Calculated properties

crystal & space group & system & functional & result \\
\hline
CaRhZnGa₂ & I4̄m2, tetragonal & - & r2SCAN meta-GGA & energy above hull 75 meV/atom; cohesive energy 3.47 eV/atom; states at Fermi level 0.50 per eV per atom; unenhanced Sommerfeld coefficient 5.90 mJ/(mol K²); density 6.33 g/cm³ \\
CrFeRu₂ & Amm2, orthorhombic & - & r2SCAN meta-GGA & energy above hull 166 meV/atom; cohesive energy 5.02 eV/atom; states at Fermi level 0.94 per eV per atom; unenhanced Sommerfeld coefficient 8.84 mJ/(mol K²); density 9.95 g/cm³ \\
Y₂Ni₂Te & P6̄m2, hexagonal & +1% biaxial strain in the (0001) plane & PBEsol+DMFT & electronic heat capacity coefficient γ 11.825 mJ/(mol K²) \\
Ca₂Cu₄GeP₃ & P4̄m2, tetragonal & - & r2SCAN meta-GGA & energy above hull 43 meV/atom; cohesive energy 3.98 eV/atom; states at Fermi level 0.31 per eV per atom; unenhanced Sommerfeld coefficient 7.2 mJ/(mol K²); density 5.19 g/cm³ \\
BaMgAu₂In & I4̄m2, tetragonal & - & r2SCAN meta-GGA & energy above hull 22 meV/atom; cohesive energy 3.26 eV/atom; states at Fermi level 0.55 per eV per atom; unenhanced Sommerfeld coefficient 6.50 mJ/(mol K²); density 8.67 g/cm³; formation energy with spin-orbit coupling -0.676 eV/atom \\
SrPtSn₄ & Cmcm, orthorhombic & - & r2SCAN meta-GGA & energy above hull 73 meV/atom; cohesive energy 3.89 eV/atom; states at Fermi level 0.43 per eV per atom; unenhanced Sommerfeld coefficient 6.00 mJ/(mol K²); density 8.10 g/cm³; formation energy with spin-orbit coupling -0.456 eV/atom \\
Z-phase TaCrN & - & - & PBEsol+DMFT & electronic heat capacity coefficient γ 2.862 mJ/(mol K²) \\
normal spinel Mg2SnO4 & Fd-3m & - & r2SCAN meta-GGA & vibrational entropy (50 K) 4.2 J/(mol K); vibrational entropy (100 K) 20.3 J/(mol K); vibrational entropy (200 K) 67.2 J/(mol K); vibrational entropy (298 K) 112.7 J/(mol K); vibrational entropy (600 K) 216.3 J/(mol K); vibrational entropy (1000 K) 301.0 J/(mol K) \\
Sc₂Pd₂Si₃ & Cmcm, orthorhombic & - & r2SCAN meta-GGA & energy above hull 30 meV/atom; cohesive energy 5.20 eV/atom; states at Fermi level 0.48 per eV per atom; unenhanced Sommerfeld coefficient 7.84 mJ/(mol K²); density 5.60 g/cm³ \\
Ca2Pd2O5 & P21/c & - & PET-MAD, harmonic, at constant volume, on a structure that the potential relaxed and DFT didn't & harmonic heat capacity at 298 K by a learned potential 176.4 J/(mol K) \\
Sr₄Rh & Cmce, orthorhombic & - & r2SCAN+rVV10 & energy above hull 6 meV/atom; cohesive energy 2.86 eV/atom; states at Fermi level 0.69 per eV per atom; unenhanced Sommerfeld coefficient 8.15 mJ/(mol K²); density 3.43 g/cm³ \\
Ba₃InN & C2/m, monoclinic & - & r2SCAN+rVV10 & energy above hull 0.0 meV/atom; cohesive energy 3.46 eV/atom; states at Fermi level 0.41 per eV per atom; unenhanced Sommerfeld coefficient 4.80 mJ/(mol K²); density 5.10 g/cm³ \\
NbW3 & P4/mmm & - & PET-OMAD-S (machine-learned potential) & lowest optical phonon at the zone centre (negative if imaginary) 144.2 cm⁻¹; mean linear thermal expansion coefficient at 300 K 5.091 10⁻⁶/K; thermal expansion coefficient across the c axis at 300 K 4.660 10⁻⁶/K; thermal expansion coefficient along the c axis at 300 K 5.951 10⁻⁶/K; mean Grüneisen parameter at 300 K 1.615; heat capacity at constant pressure at 300 K 95.20 J/(mol K) \\
TaRh₅ & Cmmm, orthorhombic & - & r2SCAN meta-GGA & energy above hull 12 meV/atom; cohesive energy 6.28 eV/atom; states at Fermi level 0.73 per eV per atom; unenhanced Sommerfeld coefficient 10.26 mJ/(mol K²); density 13.51 g/cm³; formation energy with spin-orbit coupling -0.421 eV/atom \\
AgCu2Se2 & C2/c & - & r2SCAN meta-GGA & energy above hull 92 meV/atom; cohesive energy 3.23 eV/atom; states at Fermi level 0.32 per eV per atom; unenhanced Sommerfeld coefficient 3.75 mJ/(mol K²); density 6.69 g/cm³ \\
MgCu₈ & I4/mmm, tetragonal & - & r2SCAN meta-GGA & energy above hull 34 meV/atom; cohesive energy 3.66 eV/atom; states at Fermi level 0.28 per eV per atom; unenhanced Sommerfeld coefficient 5.94 mJ/(mol K²); density 8.14 g/cm³ \\